Computed values

Task: estimate the DFT-r2SCAN result for KNa₂O₂PS₂ (C2).
Answer: mean electron effective mass 0.42 m_e

Task: estimate the DFT-HSE06 result for F₆PdRu (R3̄).
Answer: computed band gap 2.31 eV